Calculations on Ba on Hf's site next to Nb on Hf's site in monoclinic HfO2 (P21/c) with HSE06 (remark: the host may rearrange around Ba_Hf–Nb_Hf(+1)) yield a (+/-) CTL above the VBM of 1.39 eV and a (+/-) CTL below the CBM of 4.30 eV.
Calculations on phosphorus replacing silicon paired with a silicon monovacancy (PSi–VSi) in beta-Si₃N₄ (P6₃/m, no. 176) with HSE06 (remark: the host may rearrange around P_Si–v_Si(-2); P_Si–v_Si can rearrange into a lower defect) yield a (2-/3-) CTL above the VBM of 2.79 eV and a (2-/3-) CTL below the CBM of 2.99 eV.